Computed values

## NdBi₁₅SbOSe₁₀ (Pm)
r2SCAN+rVV10 results
unit cell volume (28 atoms): 853.2 Å³
volume per atom: 30.47 Å³

## Sn3Ge4SeTe6 (C2/m)
r²SCAN results
unit cell volume (28 atoms): 805.8 Å³

## Sr₃Cu₄Al₄ (I-43m)
r²SCAN results
unit cell volume: 475.9 Å³
number of atoms in the cell: 22

## Cu(AsF6)F (Imma)
r²SCAN results
unit cell volume: 503.6 Å³
number of atoms in the cell: 36

## MnPtO₃ (R-3)
GGA-PBEsol results
unit cell volume (hexagonal axes): 332.4 Å³
number of formula units Z: 6

## Ni4Nb2O9 (Pbcn)
r2SCAN+U results
unit cell volume (Z = 4): 636.0 Å³

## In₂PSb (P-4m2)
MACE-MPA-0 (machine-learned potential) results
unit cell volume: 124.8 Å³
number of formula units Z: 1

## HfZr₂Ag (Cmmm)
HSE results
unit cell volume (Z = 2): 172.8 Å³